DFT results

Calculations on a neutral vacant strontium site (Va$_{Sr}$) in SrSnS$_3$ (strontium tin sulfide) (#62) (Sr-rich conditions) with r2SCAN yield a change in total magnetization of 0.0 μB.
Calculations on a neutral Cr vacancy in Cr2SiO4 (Fddd) (Cr-rich) with r2SCAN+U yield a change in total magnetization of 2 μB.